DFT results

Calculations on a defect pair of nitrogen at the oxygen position and a missing oxygen atom in hexagonal La₂O₃ with r2SCAN meta-GGA (remark: N_O–v_O(+6) has rearranged away from the named sites; N_O–v_O(+6) may not be converged; a level of N_O–v_O may be missing) yield a metastable trap level E_t − E_v (6+/5+) of 1.08 eV.

Calculations on tetragonal MnNi₉Zn₂ (space group P4/mmm) with r2SCAN meta-GGA yield an ε_2^inter(3 eV) of 13 and an ε_2^inter(5 eV) of 7.6.

Calculations on antisite boron on the nitrogen sublattice in h-BN with HSE06 hybrid DFT yield a trap level E_t − E_v (0/−) of 3.37 eV, a trap depth E_c − E_t (0/−) of 2.18 eV, a trap level E_t − E_v (−/2−) of 4.65 eV and a trap depth E_c − E_t (−/2−) of 0.90 eV.

With r2SCAN meta-GGA, we obtain for tetragonal AlAuBaGe₂ (space group I4mm) a formation energy of -0.5 eV atom⁻¹.

With r2SCAN meta-GGA, we obtain for trigonal N₄Si₂Zr (space group P-3m1) a crystal density of 4.28 g/cm³, an energy above the convex hull of competing phases of 258 meV/atom and an energy of cohesion of 6.07 eV atom⁻¹.

With r2SCAN shifted to the HSE06 gap, we obtain for triclinic Lu₄O₁₂Zr₃ (space group P1) a zero-frequency electronic refractive index of 2.01, an electronic contribution to the dielectric constant of 4.05, a n at 589 nm of 2.04, a Δn (long-wavelength limit) of 0.042, a double refraction for 589 nm light of 0.046 and an Abbe's number of 46.

With r2SCAN meta-GGA, we obtain for monoclinic CFe₂Ge₂Sr₂ (space group C2/m) a principal EFG component V_zz at the Ge site of 11.1 ×10²¹ V/m², an EFG asymmetry parameter η at the Ge site of 0.49, a Ge NQCC (absolute value) of 52.4 MHz, a highest Ge NQR frequency of 8.56 MHz, a principal EFG component V_zz at the C site of -3.07 ×10²¹ V/m² and an EFG asymmetry parameter η at the C site of 0.09.

Calculations on P substituting for As (next to 2 Al and 2 B) in Al2BAs3 (space group Imm2) (1 in 27) with HSE06 hybrid DFT yield a theoretical maximum bandgap in the neighbourhood of the Fermi energy of 1.584 eV and a theoretical gap between the highest occupied and lowest unoccupied levels of 1.584 eV.

Calculations on monoclinic AgPdS₄ (space group P2/c) with r2SCAN meta-GGA yield an absorption cross section per unit volume of a small sphere in water from 400 to 700 nm of 15 μm²/μm³ and an absorption cross section per unit volume of a small sphere in water from 700 to 1350 nm of 8.5 μm²/μm³.

With optB86b-vdW, we obtain for a (001) slab of orthorhombic Si₆TaTi₂ (space group C222) (t_film = 6.5 Å) (remark: doubtful: it includes the strain energy of another functional's geometry) a γ_surf of 2.3 J m⁻².

With r2SCAN+rVV10, we obtain for orthorhombic LaSb₅Y₄ (space group Immm) a principal EFG component V_zz at the La site of -3.30 ×10²¹ V/m², an EFG asymmetry parameter η at the La site of 0.17, a La NQCC (absolute value) of 16.4 MHz and a highest La NQR frequency of 3.51 MHz.

With revPBE, we obtain for cubic BaTiO3 (space group Pm-3m) a lattice parameter a of 4.045 Å. Experiment gives BaTiO3 (Pm-3m) a = 4.01 Å (cubic, above 120 C).